Computed values

At the r2SCAN level, BaPd₈P₂ (C2/m) shows a cell volume (22 atoms) of 368.1 Å³.

At the PET-OMat-S (machine-learned potential) level, CuPbH₃ (Pm3̄m) shows a cell volume (Z = 1) of 53.58 Å³.

At the r2SCAN level, Hf₄Cd₄InB₆ (P3m1) shows a cell volume of 218.1 Å³ and a number of formula units Z of 1.

According to r2SCAN, Ba₂CoNbO₆ (Fm3̄m) has a cell volume (Z = 4) of 502.4 Å³.

At the PBE level, Sr₂Pt₂In (Immm) shows a cell volume (10 atoms) of 257.5 Å³.

At the PBE level, hcp cobalt (P6₃/mmc) shows a cell volume of 21.62 Å³, a number of atoms in the cell of 2 and a volume per atom of 10.81 Å³.

At the PBEsol level, Pd₃Ga₂ (P3̄m1) shows a cell volume of 77.71 Å³ and a number of atoms in the cell of 5.

According to MACE-MPA-0 (machine-learned potential), Bi (P4/nmm) has a cell volume (2 atoms) of 69.57 Å³.